DFT results

BaFe2S4 (Fddd) was studied in HSE06 fit to orders, Monte Carlo (remark: classical, and 1010 K with the quantum factor), where its T_N from exchange constants fitted to HSE06 energies of spin configurations equals 718 K.